Calculations on orthorhombic Ir2Te5 in Pnnm with Meep, on r2SCAN+rVV10 yield a wire grid polarizer contrast ratio at 365 nm of 37.6 dB and a WGP transmittance at 365 nm of 64 %.